Computed values

DD-RSH-CAM with spin-orbit coupling run on CuBe2BS4 in Pmn21, No. 31 finished: computed DD-RSH-CAM minimum direct gap minus fundamental gap = 0.30 eV
DD-RSH-CAM with spin-orbit coupling run on Sr2Nb2SiO7 in Pmc21, No. 26 finished: computed DD-RSH-CAM minimum direct gap minus fundamental gap = 0.02 eV
DD-RSH-CAM with spin-orbit coupling run on PbC2O4 in C2/c, No. 15 finished: computed DD-RSH-CAM minimum direct gap minus fundamental gap = 0.02 eV
DD-RSH-CAM run on Al4SiO8 in C2/m, No. 12 finished: computed DD-RSH-CAM minimum direct gap minus fundamental gap = 0.05 eV